Simulation summary

1. CoCrSe2 (space group Pmm2), at 300 K: r2SCAN+rVV10 phonon frequency at 50% of cumulative κ$_{lat}$ (grain size 100 nm) 56 cm⁻¹, phonon frequency at 90% of cumulative κ$_{lat}$ (grain size 100 nm) 125 cm⁻¹
2. NaErO$_{2}$ (space group R-3m, No. 166), for T = 600 K: r2SCAN phonon frequency at 50% of cumulative κ$_{lat}$ (grain size 100 nm) 98 cm⁻¹, phonon frequency at 90% of cumulative κ$_{lat}$ (grain size 100 nm) 199 cm⁻¹
3. AgIn$_{2}$SbTe$_{2}$ (space group I-4m2, No. 119), for T = 300 K: r2SCAN+rVV10 phonon frequency at 50% of cumulative κ$_{lat}$ (grain size 100 nm) 37 cm⁻¹, phonon frequency at 90% of cumulative κ$_{lat}$ (grain size 100 nm) 80 cm⁻¹
4. Cd2BeO3 (space group Cmc21), at 300 K: r2SCAN phonon frequency at 50% of cumulative κ$_{lat}$ (grain size 100 nm) 61 cm⁻¹, phonon frequency at 90% of cumulative κ$_{lat}$ (grain size 100 nm) 327 cm⁻¹
5. Lu2O2S (space group P-3m1), at 300 K: r2SCAN phonon frequency at 50% of cumulative κ$_{lat}$ (grain size 100 nm) 90 cm⁻¹, phonon frequency at 90% of cumulative κ$_{lat}$ (grain size 100 nm) 188 cm⁻¹
6. HfFeRuGe (space group F-43m, No. 216), for T = 300 K: r2SCAN phonon frequency at 50% of cumulative κ$_{lat}$ (grain size 100 nm) 105 cm⁻¹, phonon frequency at 90% of cumulative κ$_{lat}$ (grain size 100 nm) 210 cm⁻¹
7. Fe(SeO$_{4}$)F (space group P-1, No. 2), for T = 600 K: r2SCAN+U phonon frequency at 50% of cumulative κ$_{lat}$ (grain size 100 nm) 67 cm⁻¹, phonon frequency at 90% of cumulative κ$_{lat}$ (grain size 100 nm) 298 cm⁻¹
8. YBiTe$_{3}$ (space group P2$_{1}$/m, No. 11), for T = 300 K: r2SCAN+rVV10 phonon frequency at 50% of cumulative κ$_{lat}$ (grain size 100 nm) 30 cm⁻¹, phonon frequency at 90% of cumulative κ$_{lat}$ (grain size 100 nm) 99 cm⁻¹
9. inverse spinel MgGa$_{2}$O$_{4}$ (space group Imma, No. 74), for T = 300 K: r2SCAN phonon frequency at 50% of cumulative κ$_{lat}$ (grain size 100 nm) 117 cm⁻¹, phonon frequency at 90% of cumulative κ$_{lat}$ (grain size 100 nm) 304 cm⁻¹
10. Al$_{6}$Ge$_{5}$ (space group R-3c, No. 167), for T = 300 K: r2SCAN phonon frequency at 50% of cumulative κ$_{lat}$ (grain size 100 nm) 56 cm⁻¹, phonon frequency at 90% of cumulative κ$_{lat}$ (grain size 100 nm) 127 cm⁻¹
11. BiGaAlSe$_{4}$ (space group P4/nnc, No. 126), for T = 600 K: r2SCAN+rVV10 phonon frequency at 50% of cumulative κ$_{lat}$ (grain size 100 nm) 36 cm⁻¹, phonon frequency at 90% of cumulative κ$_{lat}$ (grain size 100 nm) 154 cm⁻¹
12. Ba$_{2}$Lu$_{2}$O$_{5}$ (space group Ima2, No. 46), for T = 600 K: r2SCAN phonon frequency at 50% of cumulative κ$_{lat}$ (grain size 100 nm) 42 cm⁻¹, phonon frequency at 90% of cumulative κ$_{lat}$ (grain size 100 nm) 242 cm⁻¹
13. GdScS$_{3}$ (space group Pnma, No. 62), for T = 300 K: r2SCAN phonon frequency at 50% of cumulative κ$_{lat}$ (grain size 100 nm) 65 cm⁻¹, phonon frequency at 90% of cumulative κ$_{lat}$ (grain size 100 nm) 250 cm⁻¹
14. BiFe(BO$_{3}$)$_{2}$ (space group R-3, No. 148), for T = 600 K: r2SCAN+U phonon frequency at 50% of cumulative κ$_{lat}$ (grain size 100 nm) 75 cm⁻¹, phonon frequency at 90% of cumulative κ$_{lat}$ (grain size 100 nm) 296 cm⁻¹